First-principles data

NH4NaPO3F·H2O (Pc) by r2SCAN+rVV10 -> vib. entropy (50 K) 17 J/(mol K), vib. entropy (100 K) 57 J/(mol K), vib. entropy (200 K) 134 J/(mol K), vib. entropy (298 K) 199 J/(mol K), vib. entropy (600 K) 346 J/(mol K), vib. entropy (1000 K) 480 J/(mol K)
V3O5 (P2/c) by r2SCAN+U -> C_V at 50 K 8.8 J/(mol K), C_V at 100 K 43.2 J/(mol K), C_V at 200 K 110.4 J/(mol K), C_V at 298 K 147.2 J/(mol K), C_V at 600 K 184.0 J/(mol K), C_V at 1000 K 193.6 J/(mol K)
C2MoTa (P-6m2), +4.5% [0001]/[11-20] shear strain by PBEsol+DMFT -> Sommerfeld constant 5.128 mJ/(mol K²)
CoLaSn6 (P4/mmm) by PBEsol+DMFT -> Sommerfeld constant 18.696 mJ/(mol K²)
PdRuTi2 (P4/mmm) by r²SCAN -> energy above the ground-state hull 92 meV per atom, cohesive energy E_c 5.55 eV per atom, electronic DOS g(E_F) 0.94 per eV per atom, γ_band 8.84 mJ/(mol K²), density ρ 8.40 g/cm3
rhombohedral Ni3Se2 (R32) by r²SCAN -> energy above the ground-state hull 0.0 meV per atom, cohesive energy E_c 4.09 eV per atom, electronic DOS g(E_F) 0.43 per eV per atom, γ_band 5.15 mJ/(mol K²), density ρ 7.46 g/cm3; vs expt.: density 7.2 g/cm³ (rhombohedral, pycnometer)
Cu3Pt2Zn (Cmmm) by r²SCAN -> energy above the ground-state hull 41 meV per atom, cohesive energy E_c 4.36 eV per atom, electronic DOS g(E_F) 0.30 per eV per atom, γ_band 4.26 mJ/(mol K²), density ρ 13.64 g/cm3, ΔE_f with SOC -0.260 eV per atom
HfSrTe3 (Pnma) by r2SCAN+rVV10 -> energy above the ground-state hull 55 meV per atom, cohesive energy E_c 4.58 eV per atom, electronic DOS g(E_F) 0.03 per eV per atom, γ_band 0.30 mJ/(mol K²), density ρ 6.81 g/cm3, ΔE_f with SOC -1.342 eV per atom
GePdSn (P3m1) by PET-MAD, harmonic, at constant volume, on a structure that the potential relaxed and DFT didn't -> lattice specific heat C_v at 298 K (harmonic phonons, ML potential) 71.4 J/(mol K)
InPtRhZn (Pmmm) by r²SCAN -> energy above the ground-state hull 39 meV per atom, cohesive energy E_c 4.28 eV per atom, electronic DOS g(E_F) 0.24 per eV per atom, γ_band 2.28 mJ/(mol K²), density ρ 12.88 g/cm3, ΔE_f with SOC -0.517 eV per atom
Ti4Co7Si6 (Im-3m), temperature: 300 by self-consistent phonons (a learned potential corrected by r2SCAN, on DFT's structure as the potential relaxed it when warm) -> vibrational entropy at room temperature from SCPH with an r2SCAN-corrected machine-learning potential 372 J/(mol K), lowest temperature of dynamical stability from SCPH with an r2SCAN-corrected MLIP 0.0 K, anharmonicity measure σ^A at room temperature without zero-point motion (SCPH, r2SCAN-corrected potential) 0.14
Cs2P2Rb (C2/c) by r2SCAN+rVV10 -> energy above the ground-state hull 49 meV per atom, cohesive energy E_c 2.36 eV per atom, electronic DOS g(E_F) 0.16 per eV per atom, γ_band 1.90 mJ/(mol K²), density ρ 3.70 g/cm3
BaRh2Sn (P6_3/mmc) by r²SCAN -> cohesive energy E_c 4.53 eV per atom, electronic DOS g(E_F) 0.64 per eV per atom, γ_band 6.08 mJ/(mol K²), density ρ 7.57 g/cm3, ΔE_f with SOC -0.489 eV per atom
silver aluminate (AgAlO2) (P6_3/mmc) by r2SCAN, harmonic -> ratio of the frequencies just above and just below the lowest phonon gap in r2SCAN (1 for a gapless spectrum) 1, zero-point energy (r2SCAN) 72.7 meV per atom, entropy of lattice vibrations at 298 K at the r2SCAN level 70.4 J/(mol K)
LiLa2AuO6 (P21/c), element: Au by r2SCAN, harmonic -> ratio of the frequencies just above and just below the lowest phonon gap in r2SCAN (1 for a gapless spectrum) 1.17, zero-point energy (r2SCAN) 59.1 meV per atom, entropy of lattice vibrations at 298 K at the r2SCAN level 220 J/(mol K), Au phonon band center from r2SCAN 203 cm^-1, average force constant of the Au atoms from the r2SCAN meta-GGA 784 N/m
Na2PuTe4Th (P2/m) by r2SCAN+rVV10 -> energy above the ground-state hull 18 meV per atom, cohesive energy E_c 4.15 eV per atom, electronic DOS g(E_F) 0.47 per eV per atom, γ_band 8.80 mJ/(mol K²), density ρ 6.57 g/cm3, ΔE_f with SOC -1.333 eV per atom
a-Sb41Se59 by r2SCAN+rVV10 (remark: a learned potential made the glass) -> phonon entropy at room temperature 5.45 k_B per atom, zero-point vibrational energy 21.5 meV per atom
Ni2P2Zr (I4/mmm) by PBEsol+DMFT -> Sommerfeld constant 4.105 mJ/(mol K²)
Sc6RuCu (I4/mmm) by r²SCAN -> energy above the ground-state hull 70 meV per atom, cohesive energy E_c 4.50 eV per atom, electronic DOS g(E_F) 0.79 per eV per atom, γ_band 14.80 mJ/(mol K²), density ρ 4.30 g/cm3
WMoPd4 (P4/mmm) by r²SCAN -> energy above the ground-state hull 31 meV per atom, cohesive energy E_c 5.05 eV per atom, electronic DOS g(E_F) 0.76 per eV per atom, γ_band 10.80 mJ/(mol K²), density ρ 13.03 g/cm3, ΔE_f with SOC -0.043 eV per atom
AuNb2Ta (Cmmm) by r²SCAN -> energy above the ground-state hull 17 meV per atom, cohesive energy E_c 6.18 eV per atom, electronic DOS g(E_F) 0.66 per eV per atom, γ_band 6.24 mJ/(mol K²), density ρ 13.21 g/cm3, ΔE_f with SOC -0.135 eV per atom
NiSc5 (C2/m) by r²SCAN -> energy above the ground-state hull 65 meV per atom, cohesive energy E_c 4.24 eV per atom, electronic DOS g(E_F) 0.84 per eV per atom, γ_band 11.94 mJ/(mol K²), density ρ 3.60 g/cm3
Ir3RhSb4Ti4 (P-43m) by r²SCAN -> mean coefficient of linear thermal expansion at room temperature 6.563 ppm/K, overall Grueneisen parameter (T = 300 K) 1.649, heat capacity C_p at room temperature 281.4 J/(mol K), S at 298.15 K 370.4 J/(mol K)
Y2Sc3Ir2 (C2/m) by r²SCAN -> energy above the ground-state hull 55 meV per atom, cohesive energy E_c 5.63 eV per atom, electronic DOS g(E_F) 0.89 per eV per atom, γ_band 14.77 mJ/(mol K²), density ρ 7.18 g/cm3, ΔE_f with SOC -0.685 eV per atom
FeO6SbV (P4_2nm) by r2SCAN+U -> vib. entropy (50 K) 4.5 J/(mol K), vib. entropy (100 K) 25.2 J/(mol K), vib. entropy (200 K) 85.5 J/(mol K), vib. entropy (298 K) 143.1 J/(mol K), vib. entropy (600 K) 274.5 J/(mol K), vib. entropy (1000 K) 382.5 J/(mol K)
ZrMoP (Pnma) by r²SCAN -> energy above the ground-state hull 79 meV per atom, cohesive energy E_c 5.90 eV per atom, electronic DOS g(E_F) 0.74 per eV per atom, γ_band 5.22 mJ/(mol K²), density ρ 7.51 g/cm3
BaGeZn (P6_3/mmc) by r²SCAN -> C_V at 50 K 36.3 J/(mol K), C_V at 100 K 59.7 J/(mol K), C_V at 200 K 70.5 J/(mol K), C_V at 298 K 72.9 J/(mol K), C_V at 600 K 74.4 J/(mol K), C_V at 1000 K 74.7 J/(mol K)
Pd2Sc2Y (P4/mbm) by r²SCAN -> energy above the ground-state hull 99 meV per atom, cohesive energy E_c 4.74 eV per atom, electronic DOS g(E_F) 0.86 per eV per atom, γ_band 10.10 mJ/(mol K²), density ρ 6.15 g/cm3
RhTa3 (Pm-3n) by PBEsol+DMFT -> Sommerfeld constant 4.444 mJ/(mol K²)
Al5CuLaPt (Imm2) by r²SCAN -> energy above the ground-state hull 18 meV per atom, cohesive energy E_c 4.63 eV per atom, electronic DOS g(E_F) 0.31 per eV per atom, γ_band 5.84 mJ/(mol K²), density ρ 6.10 g/cm3, ΔE_f with SOC -0.691 eV per atom
CdNb2Zr (P4_2/mmc) by PBEsol+DMFT -> Sommerfeld constant 16.236 mJ/(mol K²)
HfSe6VZr (R3), keeping the HfZrVS6 lattice by PBEsol+DMFT -> Sommerfeld constant 36.432 mJ/(mol K²)